Calculated properties

Q: What does HSE06 with spin–orbit coupling give for orthorhombic CaIr₂B₂ in Fddd?
A: The thermopower S (undoped, T = 300 K) is 6 μV K⁻¹, the thermopower S (undoped, T = 600 K) is 13 μV K⁻¹ and the thermopower S (undoped, T = 900 K) is 21 μV K⁻¹.

Q: What does HSE06 with spin–orbit coupling give for MgHg3S4 in P-43m?
A: The thermopower S (undoped, T = 900 K) is -494 μV K⁻¹.

Q: What does r2SCAN with spin–orbit coupling give for HgCd2Se3 in Cc (remark: The undoped crystal's own electrons and holes change the coefficient by 10 μV/K or more up to 10¹⁸ per cm³ at 600 K and up to 10¹⁹ at 900 K, and the second set's often at heavier doping and lower temperature too. Those values, of which some even have their sign reversed, hang on the gap, and on giving electrons and holes the same relaxation time. r2SCAN usually makes a gap too narrow. HSE06 gives these bands a gap of 0.81 eV)?
A: The S (undoped, highest-σ direction, 300 K) is -513 μV K⁻¹, the S (undoped, highest-σ direction, 600 K) is -251 μV K⁻¹, the S (undoped, highest-σ direction, 900 K) is -168 μV K⁻¹, the intrinsic Seebeck coefficient along the second most conductive axis at 300 K is -518 μV K⁻¹, the intrinsic Seebeck coefficient along the second most conductive axis at 600 K is -253 μV K⁻¹ and the intrinsic Seebeck coefficient along the second most conductive axis at 900 K is -169 μV K⁻¹.

Task: estimate the r2SCAN with spin–orbit coupling result for monoclinic AgPtF₅ in C2/c (remark: The undoped crystal's own electrons and holes change the coefficient by 10 μV/K or more up to 10²⁰ per cm³ at 600 K and up to 10²¹ at 900 K, and the second set's often at heavier doping and lower temperature too. Those values, of which some even have their sign reversed, hang on the gap, and on giving electrons and holes the same relaxation time. r2SCAN usually makes a gap too narrow. HSE06 gives these bands a gap of 1.82 eV; The holes are so heavy that they may hop rather than move in bands, which the calculation assumes).
Answer: thermopower S (undoped, T = 300 K) -477 μV K⁻¹, thermopower S (undoped, T = 600 K) -397 μV K⁻¹ and thermopower S (undoped, T = 900 K) -331 μV K⁻¹

Q: What does r2SCAN with spin–orbit coupling give for wurtzite-stannite Ag₂HgSnS₄ (remark: The undoped crystal's own electrons and holes change the coefficient by 10 μV/K or more up to 10¹⁹ per cm³ at 600 K and up to 10¹⁹ at 900 K, and the second set's often at heavier doping and lower temperature too. Those values, of which some even have their sign reversed, hang on the gap, and on giving electrons and holes the same relaxation time. r2SCAN usually makes a gap too narrow. HSE06 gives these bands a gap of 1.04 eV)?
A: The thermopower S (undoped, T = 300 K) is -476 μV K⁻¹, the thermopower S (undoped, T = 600 K) is -259 μV K⁻¹ and the thermopower S (undoped, T = 900 K) is -184 μV K⁻¹.

Q: What does HSE06 with spin–orbit coupling give for monoclinic Hg₂As₃Br in C2/c?
A: The S (undoped, highest-σ direction, 900 K) is -375 μV K⁻¹, the intrinsic Seebeck coefficient along the second most conductive axis at 900 K is -434 μV K⁻¹ and the thermopower S at 900 K (undoped, direction of third-highest electrical conductivity) is -132 μV K⁻¹.

Q: What does HSE06 with spin–orbit coupling give for monoclinic RuSbS in P2₁/c?
A: The thermopower S (undoped, T = 900 K) is 411 μV K⁻¹.

Task: estimate the HSE06 with spin–orbit coupling result for monoclinic In₄P₆N₁₂S in Cm.
Answer: thermopower S (undoped, T = 900 K) -89 μV K⁻¹

Task: estimate the r2SCAN with spin–orbit coupling result for orthorhombic HfSnS₃ in Pnma (remark: The undoped crystal's own electrons and holes change the coefficient by 10 μV/K or more up to 10¹⁸ per cm³ at 900 K, and the second set's often at heavier doping and lower temperature too. Those values hang on the gap, and on giving electrons and holes the same relaxation time. r2SCAN usually makes a gap too narrow. HSE06 gives these bands a gap of 1.67 eV).
Answer: intrinsic Seebeck coefficient along the a axis at 600 K 1075 μV K⁻¹, intrinsic Seebeck coefficient along the a axis at 900 K 659 μV K⁻¹, thermoelectric power of the undoped crystal parallel to the b axis at 600 K -675 μV K⁻¹, thermoelectric power of the undoped crystal parallel to the b axis at 900 K -485 μV K⁻¹, thermopower S (undoped, c direction, 600 K) 876 μV K⁻¹ and thermopower S (undoped, c direction, 900 K) 630 μV K⁻¹

Q: What does r2SCAN with spin–orbit coupling give for BaAlSiH in P3m1 (remark: The undoped crystal's own electrons and holes change the coefficient by 10 μV/K or more up to 10¹⁹ per cm³ at 900 K, and the second set's often at heavier doping and lower temperature too. Those values hang on the gap, and on giving electrons and holes the same relaxation time. r2SCAN usually makes a gap too narrow. HSE06 gives these bands a gap of 1.18 eV)?
A: The intrinsic Seebeck coefficient along the a axis at 600 K is -360 μV K⁻¹, the intrinsic Seebeck coefficient along the a axis at 900 K is -272 μV K⁻¹, the thermopower S (undoped, c direction, 600 K) is -193 μV K⁻¹ and the thermopower S (undoped, c direction, 900 K) is -207 μV K⁻¹.

Task: estimate the r2SCAN with spin–orbit coupling result for orthorhombic Ag₅(PO₄)F₂ in Amm2 (remark: The undoped crystal's own electrons and holes change the coefficient by 10 μV/K or more up to 10¹⁸ per cm³ at 300 K, up to 10¹⁹ at 600 K and up to 10²⁰ at 900 K, and the second set's often at heavier doping and lower temperature too. Those values, of which some even have their sign reversed, hang on the gap, and on giving electrons and holes the same relaxation time. r2SCAN usually makes a gap too narrow. HSE06 gives these bands a gap of 1.47 eV).
Answer: thermopower S (undoped, c direction, 300 K) -392 μV K⁻¹, thermopower S (undoped, c direction, 600 K) -219 μV K⁻¹ and thermopower S (undoped, c direction, 900 K) -172 μV K⁻¹

Task: estimate the r2SCAN with spin–orbit coupling result for YBiO4 in I41/a (remark: The undoped crystal's own electrons and holes change the coefficient by 10 μV/K or more up to 10¹⁸ per cm³ at 900 K, and the second set's often at heavier doping and lower temperature too. Those values hang on the gap, and on giving electrons and holes the same relaxation time. r2SCAN usually makes a gap too narrow. HSE06 gives these bands a gap of 2.52 eV).
Answer: thermopower S (undoped, T = 900 K) -673 μV K⁻¹

Q: What does HSE06 with spin–orbit coupling give for orthorhombic PbSnS₃ in Pnma?
A: The intrinsic Seebeck coefficient along the a axis at 900 K is 552 μV K⁻¹, the thermoelectric power of the undoped crystal parallel to the b axis at 900 K is -199 μV K⁻¹ and the thermopower S (undoped, c direction, 900 K) is -715 μV K⁻¹.

Q: What does r2SCAN with spin–orbit coupling give for rhombohedral ordered Ga₀.₅Al₀.₅Sb in R3m (remark: The undoped crystal's own electrons and holes change the coefficient by 10 μV/K or more up to 10¹⁸ per cm³ at 600 K and up to 10¹⁹ at 900 K, and the second set's often at heavier doping and lower temperature too. Those values hang on the gap, and on giving electrons and holes the same relaxation time. r2SCAN usually makes a gap too narrow. HSE06 gives these bands a gap of 0.81 eV)?
A: The thermopower S (undoped, T = 300 K) is -545 μV K⁻¹, the thermopower S (undoped, T = 600 K) is -267 μV K⁻¹ and the thermopower S (undoped, T = 900 K) is -184 μV K⁻¹.

Task: estimate the r2SCAN with spin–orbit coupling result for pyrochlore calcium pyroantimonate (remark: The undoped crystal's own electrons and holes change the coefficient by 10 μV/K or more up to 10¹⁹ per cm³ at 600 K and up to 10²⁰ at 900 K, and the second set's often at heavier doping and lower temperature too. Those values, of which some even have their sign reversed, hang on the gap, and on giving electrons and holes the same relaxation time. r2SCAN usually makes a gap too narrow. HSE06 gives these bands a gap of 1.44 eV).
Answer: thermopower S (undoped, T = 600 K) -388 μV K⁻¹ and thermopower S (undoped, T = 900 K) -270 μV K⁻¹

Task: estimate the r2SCAN with spin–orbit coupling result for tetragonal tantalum mononitride (TaN) in I4₁md (remark: The undoped crystal's own electrons and holes change the coefficient by 10 μV/K or more up to 10¹⁸ per cm³ at 600 K and up to 10¹⁹ at 900 K, and the second set's often at heavier doping and lower temperature too. Those values hang on the gap, and on giving electrons and holes the same relaxation time. r2SCAN usually makes a gap too narrow. HSE06 gives these bands a gap of 0.75 eV).
Answer: intrinsic Seebeck coefficient along the a axis at 300 K 479 μV K⁻¹, intrinsic Seebeck coefficient along the a axis at 600 K 224 μV K⁻¹, intrinsic Seebeck coefficient along the a axis at 900 K 133 μV K⁻¹, thermopower S (undoped, c direction, 300 K) 59 μV K⁻¹, thermopower S (undoped, c direction, 600 K) 22 μV K⁻¹ and thermopower S (undoped, c direction, 900 K) 13 μV K⁻¹